r2SCAN+rVV10 gives Rb2Cd3Cl8 (space group C2/m) a mean Bader basin volume (Rb) of 27.9 Å³, a mean Bader basin volume (Cd) of 16.0 Å³ and a mean Bader basin volume (Cl) of 32.4 Å³.

DFT-r2SCAN gives Sr2Cu4Ga3Al (space group P-4m2) a mean Bader basin volume (Sr) of 18.3 Å³, a mean Bader basin volume (Cu) of 19.5 Å³, a mean Bader basin volume (Ga) of 19.9 Å³ and a mean Bader basin volume (Al) of 13.7 Å³.

r2SCAN+U predicts that MnPuO4(OH)2 (space group Cm) has a mean Bader basin volume (Mn) of 8.3 Å³, a mean Bader basin volume (Pu) of 13.5 Å³, a mean Bader basin volume (O) of 14.7 Å³ and a mean Bader basin volume (H) of 1.4 Å³.

DFT-r2SCAN gives CsRbGeO3 (space group C2/m, #12) a mean Bader basin volume (Cs) of 34.9 Å³, a mean Bader basin volume (Rb) of 25.8 Å³, a mean Bader basin volume (Ge) of 8.8 Å³ and a mean Bader basin volume (O) of 18.2 Å³.

DFT-r2SCAN gives NiPtCu (space group P4/nmm, #129) a mean Bader basin volume (Ni) of 10.3 Å³, a mean Bader basin volume (Pt) of 16.4 Å³ and a mean Bader basin volume (Cu) of 10.8 Å³.

DFT-r2SCAN predicts that Ba6IrAg2Au (space group P21/c, #14) has a mean Bader basin volume (Ba) of 36.6 Å³, a mean Bader basin volume (Ir) of 42.6 Å³, a mean Bader basin volume (Ag) of 52.3 Å³ and a mean Bader basin volume (Au) of 45.8 Å³.

r2SCAN+U gives CaMn2Si4O12 (space group P1, #1) a mean Bader basin volume (Ca) of 11.4 Å³, a mean Bader basin volume (Mn) of 7.9 Å³, a mean Bader basin volume (Si) of 2.8 Å³ and a mean Bader basin volume (O) of 14.7 Å³.

DFT-r2SCAN gives Sr2HfIrO6 (space group Fm-3m, #225) a mean Bader basin volume (Sr) of 16.5 Å³, a mean Bader basin volume (Hf) of 9.5 Å³, a mean Bader basin volume (Ir) of 11.5 Å³ and a mean Bader basin volume (O) of 12.7 Å³.